{"formula": "Y2InGe2", "sg": "P4/mbm", "xc": "DFT (r2SCAN)", "reflectivity at 250 nm [%]": 56, "visible light transmittance of a film 10 nm thick [%]": 23}